DFT results

rev-vdW-DF2 run on Ag₂HgSiSTe₃ (Cm, no. 8) finished: Hill shear modulus = 10.19 GPa, isotropic Young's modulus in the Voigt–Reuss–Hill (VRH) scheme = 27.52 GPa, polycrystalline Poisson's ratio ν (Hill average) = 0.351, longitudinal wave velocity of the polycrystalline aggregate = 2.718 km/s, transverse acoustic velocity vT in polycrystalline form = 1.304 km/s
r2SCAN+U run on Cr₂Ti₅O₁₃ (P1̄, no. 2) finished: energy above the ground-state hull = 28 meV per atom, volumetric mass density = 4.43 g/cm^3
r2SCAN run on BaCa2Au9 (R-3m) finished: closest Au–Au contact distance = 2.78 Å, Ca–Au nearest-neighbor distance = 3.27 Å, Ba–Au nearest-neighbor distance = 3.29 Å
r2SCAN+U run on bridgmanite (MgSiO₃) (Pnma, no. 62) finished: calculated lowest direct bandgap = 6.98 eV; vs measured: MgSiO3 (enstatite, Pbca): band gap = 8.8 eV (300 K, normal-incidence specular reflectance)
r2SCAN run on CaYRh6B4 (Pmmm) finished: ⟨V_Bader⟩(Ca) = 12.5 Å^3, ⟨V_Bader⟩(Y) = 14.2 Å^3, ⟨V_Bader⟩(Rh) = 16.5 Å^3, ⟨V_Bader⟩(B) = 7.7 Å^3
r2SCAN run on brookite TiO₂, neutral Ti monovacancy, Ti-rich finished: change in total magnetic moment = 0.0 μB
r2SCAN run on Rb3Ca2BiO6 (C2/m) finished: hole effective mass at 7° from [101] = 2.8 m_0, mh* along [101̄] = 3.8 m_0, hole effective mass along the b axis = 4.2 m_0
r2SCAN+U run on MnVO₄ (C2/m, no. 12) finished: calculated energy gap = 1.39 eV